First-principles data

compound & space group & case & method & magnetic moment [μB per atom] \\
\hline
Mg$_{2}$Co$_{3}$Ga & R$\bar{3}$m, #166 & +2% biaxial strain in the (0001) plane, other dimensions held & PBEsol+SOC & 0.63 \\
Hf$_{3}$FeRh$_{2}$ & P4/mmm, #123 & +2.4% biaxial strain in the (001) plane & MS-B86bl & 0.14 \\